Simulation summary

PET-OMat-S (machine-learned potential) predicts that D022 VPd3 in I4/mmm has a volume of the unit cell of 116.9 Å³ and a number of atoms in the cell of 8.
DFT-PBEsol predicts that Cd3PSb in Pmm2 has a cell volume V of 131.0 Å³ and a number of formula units Z of 1.